DFT results

Task: estimate the r²SCAN result for tetragonal Ag3 Al10 Na4 Si4 (I4/mmm).
Answer: ΔEf -0.08 eV atom⁻¹

Task: estimate the GGA-PBEsol result for CrIr5 (P-62m).
Answer: ΔEf -0.11 eV atom⁻¹

Q: What does r²SCAN+rVV10 give for a substitutionally disordered alloy of W₀.₂₃₈Hf₀.₇₆₂Se₂ (P3̄m1)?
A: The ΔEf is -1.23 eV atom⁻¹.

Q: What does r²SCAN give for hexagonal Nb4 S8 Zr1 (P6₃/mmc)?
A: The ΔEf is -1.47 eV atom⁻¹.

Q: What does MS-B86bl give for trigonal Ag2 Fr1 K1 Te2 (P3̄m1)?
A: The ΔEf is -0.66 eV atom⁻¹.

Q: What does r²SCAN+U give for rhombohedral Fe3 Li2 O8 Pt1 (R3̄m)?
A: The ΔEf is -1.56 eV atom⁻¹.

Q: What does r²SCAN+rVV10 give for monoclinic ordered Cs₁.₅K₀.₅ThS₃ (C2/m)?
A: The ΔEf is -1.94 eV atom⁻¹.

Q: What does GGA-PBEsol give for tetragonal ordered LiGa₀.₇₅Al₀.₂₅Ge (P4̄m2)?
A: The ΔEf is -0.29 eV atom⁻¹.

Task: estimate the HSE result for V4CoNi3Si4 (Pmm2).
Answer: ΔEf -0.18 eV atom⁻¹

Q: What does r²SCAN give for HfPt6Sn (P4/mmm)?
A: The ΔEf is -0.78 eV atom⁻¹.

Q: What does r²SCAN give for rhombohedral Ba2 Ca1 Mg9 (R3̄m)?
A: The ΔEf is -0.04 eV atom⁻¹.

Q: What does optB88-vdW give for tetragonal Rh1 Sn2 (I4/mcm) (remark: doubtful: it includes the strain energy of another functional's geometry)?
A: The ΔEf is -0.34 eV atom⁻¹.

Task: estimate the MACE-MPA-0 (machine-learned potential) result for orthorhombic Co1 Pt4 Rh1 (Cmmm).
Answer: ΔEf -0.05 eV atom⁻¹

Task: estimate the r²SCAN result for orthorhombic Ag2 In1 Sn1 Sr1 (Imm2).
Answer: ΔEf -0.35 eV atom⁻¹

Q: What does SCAN+rVV10 give for orthorhombic Cr2 Rh3 Ru3 Zn4 (Pmmm) (remark: doubtful: it includes the strain energy of another functional's geometry)?
A: The ΔEf is -0.11 eV atom⁻¹.

Task: estimate the r²SCAN result for Sr5Cu2Zn5 (C2/m).
Answer: ΔEf -0.13 eV atom⁻¹